Calculated properties

ZnLi₆O₄ in P4₂/nmc, No. 137; r2SCAN; gravimetric heat capacity at constant volume (298 K): 1.15 J/g·K
RbRhAs in P4/nmm; r2SCAN+rVV10; unscreened Drude plasma energy: 2.89 eV; minimum principal-axis bare plasma energy ħω_p,min: 1.16 eV; lowest plasmon excitation energy: 5.30 eV; αs (opaque sample): 63 %; VLT (10 nm film): 48 %; hyperbolic bandwidth: 0.25 eV
amorphous cobalt-phosphorus (75 at.% Co and 25 at.% P); r2SCAN (remark: a learned potential made the glass; this method failed its lab check); lattice thermal conductivity at room temperature: 0.83 W/(m·K)
chalcopyrite InAgSe₂ in I-42d, No. 122; r2SCAN+rVV10; gravimetric heat capacity at constant volume (298 K): 0.252 J/g·K
Ti₅Sr₅O₁₃ in P-1, No. 2; r2SCAN+U shifted to the HSE06 gap; theoretical onset–gap separation (E_onset − E_gap): 0.27 eV; absorption threshold for vertical transitions at α = 10 μm⁻¹: 1.68 eV; 589 nm absorption coefficient due to k-conserving transitions: 15 per μm; ideal PCE at 0.5 μm absorber thickness (direct transitions only): 20.2 %
GaBF₄ in Pnma, No. 62; r2SCAN; ΔE_hull: 11 meV per atom; atomization energy per atom: 4.72 eV per atom; density: 3.10 g/cm³
AlGa₂Y₂N₅ in R-3m, No. 166; PBEsol; minimum optical phonon frequency ω_min at the Γ point (imaginary modes negative): -135.1 cm^-1; mean electronic dielectric constant ε∞: 9.086; polarization-averaged long-wavelength refractive index: 3.014
LaBiSe3 in Cmcm; r2SCAN's bands fitted to HSE06's (with spin-orbit coupling); HSE06+SOC band gap of the bands used: 0.45 eV
AlRaO₆I in P312, No. 149; PBEsol; theoretical bandgap energy: 2.58 eV
Mg(OH)2 on BiTeI; HSE06 with r2SCAN's spin-orbit shift; theoretical band gap of BiTeI: 1.17 eV; theoretical band gap of Mg(OH)₂: 4.69 eV
Pt₅CaSb in R-3, No. 148; r2SCAN; resistivity–mean free path product along the worst axis: 23.6 ×10⁻¹⁶ Ω m²
Rh₂CoTeO₈ in Cmmm, No. 65; r2SCAN+U; elastic shear modulus: 88.9 GPa; Young's modulus: 232 GPa; Poisson's coefficient ν: 0.31; density: 6.73 g/cm³; B: 196 GPa; universal anisotropy factor AU: 3.7
amorphous Si₀.₄₉Y₀.₃₇La₀.₁₄Ox; r2SCAN (remark: a learned potential made the glass); theoretical electronic band gap taking tail states into account: 4.614 eV
Co2(AsO4)(OH) in Pnnm; r2SCAN+U; ΔE_hull: 0.0 meV per atom; density: 4.20 g/cm³
MoNiSr₂O₆ in P2₁/c, No. 14; r2SCAN+U; magnetic moment per atom: 0.00 μB/atom
I41/amd SrCu2O2(100) on R-3 MgPdF6(01-12); r2SCAN+rVV10 with HSE06 band edges; ΔEv (SrCu₂O₂ relative to MgPdF₆): 2.59 eV; ΔEc (SrCu₂O₂ relative to MgPdF₆): 1.45 eV
HP1-SiS₂, +2.4% [010]/[100] shear strain; N12-SX; theoretical bandgap energy: 4.35 eV
C2/c Y2GeO5(10-1) on P21/c HfO2(11-1); r2SCAN+rVV10 with HSE06 band edges; ΔEv (Y₂GeO₅ relative to HfO₂): -0.742 eV; ΔEc (Y₂GeO₅ relative to HfO₂): -0.545 eV
MgSrBaSi₂O₇ in P2₁, No. 4, La_Sr defect, under the most favorable growth conditions for the defect; r2SCAN with HSE06 band edges (remark: further charges may be stable); formation energy with the Fermi level at midgap: -1.06 eV
amorphous Hf-Al-O-N (cation ratio Hf:Al = 64:36, N/(N+O) = 0.47); r2SCAN+rVV10 (remark: a learned potential made the glass); density: 8.07 g/cm³
TiLiKN₂ in C2/m, No. 12; r2SCAN; hole eff. mass (b direction): 0.56 mₑ; valence-band hole effective mass at an angle of 5° to c: 7.2 mₑ
Na2BeSe2 in Ibam; r2SCAN; Be NQCC (absolute value): 0.019 MHz; highest Be NQR frequency: 0.010 MHz; main component Vzz of the EFG tensor at Se: -10.1 ×10²¹ V/m²; quadrupole asymmetry parameter for selenium: 0.11
Mn₇Ta₄Si in P-3m1, No. 164; r2SCAN; bulk modulus K: 189 GPa
Cr₃NiAg₂Se₈ (0001) surface in R-3m, No. 166, top layer Ni, then Ag and, on the other side, top layer Ag, then 3 Se; r2SCAN; average surface energy: 0.58 J/m^2; azimuthally averaged mean surface stress (tensile > 0): 0.1 N/m
C in Fd-3m, No. 227, Sn_C–Si_C center; HSE06; metastable (-/0) defect level above the top of the valence band: 4.85 eV; metastable (-/0) defect level below the bottom of the conduction band: 0.45 eV
CoMoHf₂ in P4/mmm, No. 123; r2SCAN; reflectivity for light of wavelength 450 nm: 48 %; reflectivity for light of wavelength 550 nm: 51 %; reflectivity for light of wavelength 633 nm: 50 %; reflectivity for light of wavelength 650 nm: 50 %
CuDy₂RbSe₄ in Cmcm, No. 63; r2SCAN+rVV10 (remark: 4f levels left out); ΔE_hull: 0.0 meV per atom; density: 6.37 g/cm³
epsilon-Bi₂O₃, [100] axis strained uniaxially by +1%; evGW0@PBEsol; theoretical lowest direct bandgap: 3.196 eV; optical transition energy (median): 6.984 eV; vs expt.: unstrained Bi2O3 (β, tetragonal, P-421c): band gap 2.58 eV
Sn₄Zr₃Sc₂ in P2₁/c, No. 14; r2SCAN; theoretical bandgap energy: 0.00 eV
CeSF in P4/nmm, No. 129, -0.75% isotropic strain within the (001) plane; PBEsol; strain along the (001) plane normal: 0.679 %
SnTi₂O₆ in P-31m, No. 162; HSE06; theoretical bandgap energy: 3.47 eV
niobium phosphide (001) on a K₂HgO₂ (001) substrate; r2SCAN+rVV10; shortest distance across the interface: 1.79 Å